Computed values

Formula & Symmetry & lab value & Method & Result \\
\hline
Cu3Ag2Al8 & Cmmm, no. 65 & - & r²SCAN & ⟨ε2^inter⟩ (800–2500 nm) 16 \\
LiB(OH)4 & Pbca & density = 1.8 g/cm³ (298 K) & r²SCAN & convex hull distance ΔE_hull 0.0 meV per atom; cohesive energy (E_coh) 4.51 eV per atom; D_calc 1.87 g/cm3 \\